delafossite PdCoO2 by PBEsol -> cell volume (hexagonal axes) 122.1 Å³, number of atoms in the cell 12
Ba2CoAgN (P4/mmm) by PBEsol -> cell volume 113.8 Å³, number of atoms in the cell 5
CrMoRu6 (P-6m2) by HSE06 -> cell volume (Z = 1) 106.0 Å³
spinel Co2SiO4 by PBE -> cell volume (Z = 8) 543.3 Å³, volume per atom 9.702 Å³
Cs2NaMnBr6 (P-3m1) by r2SCAN+U+rVV10 -> cell volume (10 atoms) 323.3 Å³
COTe (R3m) by HSE06+D3 -> cell volume (hexagonal axes) 271.9 Å³, number of formula units Z 3
Nb2IrCo5 (Amm2) by PBEsol -> cell volume (Z = 2) 194.8 Å³
cubic SnTiO3 by PBEsol -> cell volume (Z = 1) 59.33 Å³
Ni3PdAu4Bi8 (P-3m1) by PBEsol -> cell volume (Z = 1) 358.1 Å³, volume per atom 22.38 Å³
LiHfRhGe (F-43m) by HSE06 -> cell volume 234.4 Å³, number of formula units Z 4
beta-Be(OH)2 by PBE -> cell volume (20 atoms) 149.4 Å³
demicheleite-(Br) (BiSBr) (Pnma) by B3LYP (remark: it relaxed far from the starting structure) -> cell volume (Z = 4) 447.1 Å³